r²SCAN run on AlZnHgSc (F-43m, No. 216) finished: lowest optical phonon at the zone centre (negative if imaginary) = 108.3 cm⁻¹
SevenNet-l3i5 (machine-learned potential) run on Sn8PtZn3 (Pm-3m, No. 221) finished: lowest optical phonon at the zone centre (negative if imaginary) = 24.15 cm⁻¹
HSE run on NbSi2C3 (Imm2, No. 44) finished: lowest optical phonon at the zone centre (negative if imaginary) = 167.2 cm⁻¹
GGA-PBEsol run on InPd2Hf (P4/mmm, No. 123), +1.6% biaxial strain in the (001) plane finished: lowest optical phonon at the zone centre (negative if imaginary) = 85.51 cm⁻¹